DFT results

Task: estimate the DFT (PBEsol) result for the Baᵢ× defect in BaPd₂Ga [Pmmn] (32-site supercell, all Δμ = 0 relative to the elemental phases).
Answer: formation enthalpy 1.48 eV

Q: What does DFT (PBEsol) give for Cr₃Fe₅ [Cmmm] (+2% equibiaxial strain in (001)) (remark: doubtful)?
A: The longest Cr–neighbour distance in the first coordination sphere is 2.540 Å and the strain perpendicular to the (001) plane is -2.410 %.

Q: What does DFT (r2SCAN) give for Cu₃V₄S₈ [Cm] (remark: has imaginary modes; without LO-TO splitting)?
A: The highest phonon wavenumber at q = 0 (without LO–TO splitting) is 396 cm^-1.

Task: estimate the hybrid DFT (HSE06) result for InAlBP₃ [P3m1].
Answer: ΔEf -0.16 eV atom⁻¹

Q: What does DFT (r2SCAN) give for TiAl3-type TaPd₃?
A: The rms displacement of Ta along c at 298 K is 0.062 Å, the square root of the mean-square displacement (MSD) of Ta along an axis normal to c at 298 K is 0.061 Å, the rms displacement of Pd along c at 298 K is 0.065 Å and the square root of the mean-square displacement (MSD) of Pd along an axis normal to c at 298 K is 0.063 Å.

Q: What does DFT (r2SCAN) give for GaAlGe [F-43m]?
A: The volume per atom is 19.8 Å³/atom.

Q: What does r2SCAN+rVV10 give for Bi4GeS7 [Cm]?
A: The mean atoms-in-molecules (AIM) charge on Bi is 1.36 e, the mean atoms-in-molecules (AIM) charge on Ge is 0.94 e and the mean atoms-in-molecules (AIM) charge on S is -0.91 e.

Task: estimate the hybrid DFT (HSE06) result for Al₂SnO₅ [Pnnm].
Answer: calculated direct gap Eg^dir 4.37 eV

Task: estimate the r2SCAN+U result for TlSr2CoO5 [Cmc21].
Answer: O 2p orbital occupancy per atom 5.1 and barycentre of the filled part of the O 2p band referenced to the valence band edge Ev -1.86 eV

Task: estimate the hybrid DFT (HSE06) result for the Be_Hf defect in a-Hf₃₃.₃₃O₆₆.₆₇ (remark: this method missed its lab check; a learned potential made the glass).
Answer: standard deviation of the vertical -1 → -2 trap level above the valence band edge, taken over sites 0.38 eV

Q: What does r2SCAN+rVV10 give for Bi₂SbS₄Br [C2/m]?
A: The modulus of the antimony nuclear quadrupole coupling e²Qq/h is 13.2 MHz, the highest ν_NQR(Sb) is 3.50 MHz, the electric field gradient (EFG) Vzz at bromine nuclei is -18.1 ×10²¹ V/m², the electric field gradient asymmetry η at the bromine nucleus is 0.74, the modulus of the bromine nuclear quadrupole coupling e²Qq/h is 135 MHz and the highest ν_NQR(Br) is 73.5 MHz.

Task: estimate the DFT (r2SCAN) result for LaFe₃Si₂ [P6₃/mmc].
Answer: ΔEf -0.46 eV atom⁻¹

Task: estimate the DFT (r2SCAN) result for Ni₁₅SnSb₄ [P4/mmm].
Answer: partial DOS of Ni 3d states at EF per eV and Ni atom 0.87, partial DOS of Sn 5s states at EF per eV and Sn atom 0.018, partial DOS of Sn 5p states at EF per eV and Sn atom 0.27, partial DOS of Sb 5s states at EF per eV and Sb atom 0.019 and partial DOS of Sb 5p states at EF per eV and Sb atom 0.57

Task: estimate the r2SCAN+U result for TiTaO4 [Cmm2].
Answer: Curie-Weiss temperature θCW 32 K

Q: What does DFT (r2SCAN) give for LiY₃S₄ [Pm3̄m]?
A: The partial DOS of Y 4d states at EF per eV and Y atom is 0.46 and the partial DOS of S 3p states at EF per eV and S atom is 0.045.

Q: What does r2SCAN+rVV10 give for KTiPSe5 [C2/m]?
A: The me* (DOS) is 3.4 m_0, the 300 K effective density of conduction-band states NC is 1.6e+20 per cm³, the energy distance from the lowest conduction band to the next is 0.44 eV, the hole effective mass mh* is 1.8 m_0, the mdh* is 3.1 m_0 and the NV (300 K) is 1.4e+20 per cm³.

Q: What does RPA+ on HSE06's orbitals give for diffusion of C-site O via C vacancies in 3C-carborundum (q=+2) (remark: r2SCAN's value in the smaller cell, where this and the later corrections are taken, differs from the larger cell's by 0.21 eV; this method missed its lab check)?
A: The migration barrier in all three dimensions is 5.11 eV.

Q: What does r2SCAN+rVV10 with HSE06 band edges give for Lu₂SiO₅(101̄) with a trigonal La₂O₃(0001) overlayer?
A: The valence-band offset (film minus the substrate) is 0.83 eV and the conduction-band offset (film minus the substrate) is -0.41 eV.

Q: What does DFT (r2SCAN) give for VMnNi₂ [I4/mmm]?
A: The net magnetization is 0.00 Bohr magnetons per atom.

Q: What does DFT (r2SCAN) give for ScIn₂S₄ [Imma]?
A: The imaginary part of the interband dielectric function at 0.5 eV is 12, the imaginary part of the interband dielectric function at 0.75 eV is 5.8, the imaginary part of the interband dielectric function at 1 eV is 1.6, the imaginary part of the interband dielectric function at 1.25 eV is 2.8, the imaginary part of the interband dielectric function at 1.5 eV is 2.1 and the imaginary part of the interband dielectric function at 2 eV is 1.5.

Q: What does DFT (r2SCAN) give for LiZn(CO3)(OH) [Pmn21]?
A: The modulus of the zinc nuclear quadrupole coupling e²Qq/h is 9.40 MHz, the highest ν_NQR(Zn) is 2.70 MHz, the electric field gradient (EFG) Vzz at hydrogen nuclei is 3.52 ×10²¹ V/m², the electric field gradient asymmetry η at the hydrogen nucleus is 0.03, the modulus of the hydrogen nuclear quadrupole coupling e²Qq/h is 0.243 MHz and the highest ν_NQR(H) is 0.184 MHz.

Task: estimate the r2SCAN+rVV10 result for BaSrSiSe₄ [P2₁/m].
Answer: NN Si–Se separation 2.26 Å, NN Sr–Se separation 3.11 Å and NN Ba–Se separation 3.29 Å

Q: What does DFT (r2SCAN) give for YScO2Se [P21/m] (at 600 K)?
A: The phonon frequency below which 50% of the heat is carried is 67 cm^-1 and the phonon frequency below which 90% of the heat is carried is 319 cm^-1.

Q: What does DFT (r2SCAN) give for SrPt₃P [P4mm]?
A: The average volume of strontium atoms by Bader partitioning is 16.1 Å3, the average volume of platinum atoms by Bader partitioning is 20.7 Å3 and the average volume of phosphorus atoms by Bader partitioning is 13.5 Å3.

Q: What does DFT (r2SCAN) give for TiMo3B4 [Amm2]?
A: The bulk modulus B is 300 GPa.

Q: What does hybrid DFT (HSE06) give for the Nb_W defect in Ca₃WO₆ (tricalcium tungstate) [P2₁/c]?
A: The transition level ε(+1/-1) measured from the VBM is 1.25 eV and the transition level ε(+1/-1) measured down from the CBM is 3.49 eV.

Task: estimate the hybrid DFT (HSE06) result for C₇H₁₀BrNO₄S [P1̄].
Answer: calculated direct gap Eg^dir 5.21 eV and calculated Eg^SOC 4.96 eV

Q: What does hybrid DFT (HSE06) give for the Sn_Cd defect in Cd₂SnSiP₄ [I4̄] (2a site at (0, 0, 0))?
A: The transition level ε(+2/+1) measured from the VBM is 1.39 eV, the transition level ε(+2/+1) measured down from the CBM is 0.56 eV, the transition level ε(+1/0) measured from the VBM is 1.57 eV and the transition level ε(+1/0) measured down from the CBM is 0.38 eV.

Q: What does r2SCAN + spin-orbit coupling give for hole transport in trirutile-type magnesium ditantalate?
A: The thermoelectric power at room temperature and a carrier density of 1e+18 cm⁻³ is 579 uV/K, the thermoelectric power at room temperature and a carrier density of 1e+19 cm⁻³ is 382 uV/K, the thermoelectric power at room temperature and a carrier density of 1e+20 cm⁻³ is 193 uV/K and the thermoelectric power at room temperature and a carrier density of 1e+21 cm⁻³ is 54 uV/K.

Q: What does r2SCAN+rVV10 give for a GeSe(100)/GeS(100) stack?
A: The separation work is 0.544 J/m^2, the closest atomic contact across the interface is 3.44 Å and the interface dipole potential is -0.0471 eV.

Q: What does DFT (r2SCAN) give for Ba₃Au₂In₇ [R3̄m]?
A: The unscreened Drude plasma frequency ħω_p is 4.45 eV, the smallest principal value of unscreened ħω_p is 4.13 eV, the lowest bulk plasmon energy is 10.14 eV, the plasmonic quality factor −ε1/ε2 at 633 nm is 0.54, the solar absorptance of an opaque sample is 33 % and the VLT (10 nm film) is 27 %.

Task: estimate the DFT (LDA) result for SrAl [Cmcm].
Answer: ΔEf -0.17 eV atom⁻¹